Calculated properties

Ac4Co3WO12 [P21/c, monoclinic] | r2SCAN+U | net magnetic moment: 0.00 μB per formula unit
Sr2ZrO4 [Pbca] | r2SCAN | net magnetic moment: 0.00 μB/formula unit
MnSi2 [I4/mmm, tetragonal] | r2SCAN (remark: other calculations of this phase find no net moment) | magnetic moment per formula unit: 0.97 μB
MnPtAs [F-43m] | PBEsol | total magnetic moment: 4.02 μB/formula unit
NaCaSbTe3 [Cm] | r2SCAN+rVV10 | net moment: 0.00 μB/formula unit
NbZnSi [Cmcm] | r2SCAN+D4 | total magnetic moment per formula unit: 0.00 μB
K2TaO3F [I4mm, tetragonal] | r2SCAN | magnetic moment: 0.00 μB/formula unit
AgAu7 [Fm-3m, cubic] | r2SCAN+rVV10 | magnetic moment: 0.00 μB per formula unit
MgZr2CN2 [P-3m1, trigonal] | r2SCAN | magnetic moment: 0.00 μB/formula unit
GdPtHgZn [F-43m] | PBEsol+U (remark: another spin order may be lower) | total magnetic moment: 7.24 μB/formula unit
ReFe2In [Fm-3m, cubic] | r2SCAN (remark: another spin order may be lower) | total spin moment per formula unit: 5.59 μB
ReCoIn [I4mm, tetragonal] | r2SCAN (remark: another spin order may be lower) | total magnetic moment: 0.82 μB/formula unit
ScZrAu2Si2 [P-6m2, hexagonal] | r2SCAN | magnetic moment: 0.00 μB per formula unit
CaCeHfPN5 [Fmmm] | r2SCAN | total spin moment: 0.00 μB/formula unit
Ag2HgGeTe4 [I-4, tetragonal] | r2SCAN+rVV10 | total spin moment per formula unit: 0.00 μB
KCu(NO3)2 [R-3, rhombohedral] | r2SCAN | total magnetic moment: 0.00 μB per formula unit
RhPt6Ag3 [P3m1, trigonal] | PBEsol | total magnetic moment per formula unit: 0.33 μB
FeTaP2I2 [P-6m2] | PBE+D3(BJ) (remark: another spin order may be lower) | total magnetic moment: 1.46 μB per formula unit
La4Sn2O [I4/mmm, tetragonal] | r2SCAN | total spin moment: 1.5 μB per formula unit
Gd2Ni3Si [R-3m] | r2SCAN+rVV10 (remark: the magnetic order is undecided) | total magnetic moment: 0.00 μB/formula unit
RuAg [Cmmm, orthorhombic] | PBE (remark: doubtful; another spin order may be lower) | total spin moment per formula unit: 0.92 μB
SmScO3 [Pnma] | r2SCAN (remark: 4f moments left out) | magnetic moment: 0.00 μB/formula unit
Ba8Au2O [C2/m, monoclinic] | r2SCAN+rVV10 | magnetic moment: 1.80 μB/formula unit
Li5SbTe [P4/mmm, tetragonal] | PBE | net moment m per formula unit: 0.00 μB
FeCo7 [Fm-3m] | r2SCAN | total spin moment per formula unit: 15.49 μB
PaMn2 [P63/mmc, hexagonal] | r2SCAN | net moment: 1.94 μB/formula unit
Ba2LuCr3O8 [P4/mmm, tetragonal] | r2SCAN | magnetic moment: 0.00 μB per formula unit
CaZn2AsP [P2/m, monoclinic] | r2SCAN | net magnetic moment: 0.00 μB/formula unit
FeCo2Ni [Pmm2, orthorhombic] | RPBE (remark: another spin order may be lower) | magnetic moment: 6.65 μB per formula unit
PtSc6O12 [R-3, rhombohedral] | r2SCAN | magnetic moment: 2.00 μB per formula unit
Sr3Ru2CoO9 [P-1] | r2SCAN (remark: another spin order may be lower) | total magnetic moment: 4.00 μB/formula unit
NaCuO [I4/mmm, tetragonal] | r2SCAN+U | total magnetic moment: 0.00 μB per formula unit